{"compound": "O4SiZr", "space_group": "Cmmm, #65", "method": "GGA-PBE", "volume of the unit cell [Å³]": 126.8, "number of atoms in the cell": 12}
{"compound": "MoWPd2Pt2", "space_group": "Pmm2", "method": "PET-OMat-S (machine-learned potential)", "volume of the unit cell [Å³]": 183.1, "number of formula units Z": 2}
{"compound": "AgLaZn3", "space_group": "I4mm, #107", "method": "r²SCAN", "volume of the unit cell (Z = 2) [Å³]": 202.5}
{"compound": "Ba2S5W", "space_group": "P212121, #19", "method": "r²SCAN", "volume of the unit cell (Z = 4) [Å³]": 842.9, "volume per atom [Å³]": 26.34}
{"compound": "B2 PuSe", "method": "r²SCAN", "volume of the unit cell (2 atoms) [Å³]": 46.95}
{"compound": "AsNi4PSi2Y2", "space_group": "Amm2, #38", "method": "r²SCAN", "volume of the unit cell [Å³]": 295.5, "number of formula units Z": 2, "volume per atom [Å³]": 14.77}
{"compound": "HfNi2Pt4Zr", "space_group": "I4/mmm, #139", "method": "AM05", "volume of the unit cell [Å³]": 236.2, "number of atoms in the cell": 16}
{"compound": "F6SrTh", "space_group": "Fm-3m, #225", "method": "r²SCAN", "volume of the unit cell (Z = 4) [Å³]": 807.2}
{"compound": "Al2Ni2Si", "space_group": "P-3m1, #164", "method": "GGA-PBE", "volume of the unit cell (Z = 1) [Å³]": 66.45}
{"compound": "Ge2S3SbScSe2", "space_group": "Cm, #8", "method": "HSE12+SOC", "volume of the unit cell (Z = 2) [Å³]": 444.9, "volume per atom [Å³]": 24.72}
{"compound": "L21 CuRh2Sn", "method": "r²SCAN", "volume of the unit cell (Z = 4) [Å³]": 233.0}
{"compound": "Mo2Nb6Ta3Ti", "space_group": "Immm, #71", "method": "MACE-MPA-0 (machine-learned potential)", "volume of the unit cell (Z = 2) [Å³]": 422.5, "volume per atom [Å³]": 17.60}
{"compound": "ZnTe", "space_group": "F-43m", "method": "PET-OMAD-S (machine-learned potential)", "volume of the unit cell [Å³]": 224.1, "number of formula units Z": 4}
{"compound": "Au2Cl7Y", "space_group": "P1, #1", "method": "r2SCAN+D4", "volume of the unit cell (Z = 1) [Å³]": 269.1, "volume per atom [Å³]": 26.91}
{"compound": "o'-O5P2", "method": "r2SCAN+rVV10", "volume of the unit cell (28 atoms) [Å³]": 317.0, "volume per atom [Å³]": 11.32}
{"compound": "L12 GaPt3", "space_group": "Pm-3m, #221", "method": "PET-OMat-S (machine-learned potential)", "volume of the unit cell (4 atoms) [Å³]": 61.16, "volume per atom [Å³]": 15.29}